DFT results

r2SCAN gives Ca3Pd7Ag2 [R-3m] a field gradient Vzz (Ag) of -11.0 ×10²¹ V/m² and a field gradient's asymmetry (Ag) of 0.00.